Computed values

At the LDA level, a free-standing 2D crystal of GeSe (germanium(II) selenide) (R-3m, No. 166) (number of layers: 1) shows a cleavage energy of 0.57 J/m^2.
According to HSE06+D3, a free-standing 2D crystal of ZrTiS$_4$ (P2/m, No. 10) (number of layers: 1) has a cleavage energy of 0.26 J/m^2.
At the LDA level, a free-standing 2D crystal of WMoS$_4$ (Cm, No. 8) (number of layers: 1) shows a cleavage energy of 0.33 J/m^2.
According to r2SCAN+D3(BJ), a free-standing 2D crystal of TeSe$_2$ (C2/m, No. 12) (2L) has a cleavage energy of 0.36 J/m^2.
At the HSE06+D3 level, a free-standing 2D crystal of MoSeTe (Pnnm, No. 58) (2L) shows a cleavage energy of 0.36 J/m^2.
At the LDA level, a free-standing 2D crystal of Li$_2$H$_6$PtO$_6$ (P-3, No. 147) (number of layers: 1) shows a cleavage energy of 1.44 J/m^2.
According to SevenNet-l3i5+D3(BJ) (machine-learned potential), a free-standing 2D crystal of SnSSe (C2/m, No. 12) (2L) has a cleavage energy of 0.33 J/m^2.
At the rev-vdW-DF2 level, a free-standing 2D crystal of NaH$_2$I (P2$_1$/m, No. 11) (2L) shows a cleavage energy of 0.08 J/m^2.
According to r2SCAN+D3(BJ), a free-standing 2D crystal of Hf$_2$TaSe$_3$Te$_3$ (Cm, No. 8) (number of layers: 1) has a cleavage energy of 0.36 J/m^2.
At the r2SCAN+D3(BJ) level, a free-standing 2D crystal of Ge$_2$PtS$_2$Te$_2$ (C2/m, No. 12) (number of layers: 1) shows a cleavage energy of 0.39 J/m^2.
At the rVV10 level, a free-standing 2D crystal of Sb$_3$AsS$_6$ (P2$_1$/m, No. 11) (2L) shows a cleavage energy of 0.51 J/m^2.
At the CHGNet 0.3.0+D3(BJ) (machine-learned potential) level, a free-standing 2D crystal of SnO$_2$ (tin(IV) oxide) (P-3m1, No. 164) (2L) shows a cleavage energy of 0.39 J/m^2.
At the HSE06+D3 level, a sheet of InSbSe3 (P3m1) (1 layer) shows a cleavage energy of 0.23 J/m^2.
According to PET-OMAD-S+D3(BJ) (machine-learned potential), a free-standing 2D crystal of In$_2$Ga$_4$Te$_5$Se (Cm, No. 8) (2L) has a cleavage energy of 0.52 J/m^2.
According to rVV10, a free-standing 2D crystal of Pd$_2$GeO$_6$ (C2/m, No. 12) (number of layers: 1) has a cleavage energy of 0.43 J/m^2.
According to HSE06+D3, a free-standing 2D crystal of SbSeCl (C2/m, No. 12) (4L) has a cleavage energy of 0.20 J/m^2.
At the rVV10 level, a free-standing 2D crystal of AlOCl (aluminum chloride oxide) (Pca2$_1$, No. 29) (number of layers: 1) shows a cleavage energy of 0.21 J/m^2.
According to r2SCAN+D3(BJ), a free-standing 2D crystal of Ga$_3$SeS$_2$ (Cm, No. 8) (number of layers: 1) has a cleavage energy of 0.28 J/m^2.
At the PET-MAD-S 1.6+D3(BJ) (machine-learned potential) level, a free-standing 2D crystal of SnPtS$_2$Se$_2$ (Cm, No. 8) (4L) shows a cleavage energy of 0.36 J/m^2.
According to r2SCAN+D3(BJ), a free-standing 2D crystal of CaHI (calcium hydride iodide) (P4/nmm, No. 129) (number of layers: 1) has a cleavage energy of 0.24 J/m^2.
According to r2SCAN+rVV10, a free-standing 2D crystal of PbClI (P3m1, No. 156) (number of layers: 1) has a cleavage energy of 0.17 J/m^2.
According to HSE06+D3, a sheet of AsSeCl (P21/m) (2 layers) has a cleavage energy of 0.19 J/m^2.
At the r2SCAN+D3(BJ) level, a sheet of NbPdTe2 (P21/c) (2 layers) shows a cleavage energy of 0.51 J/m^2.
At the rVV10 level, a sheet of CaSn2O3 (Pnma) (2 layers) shows a cleavage energy of 0.43 J/m^2.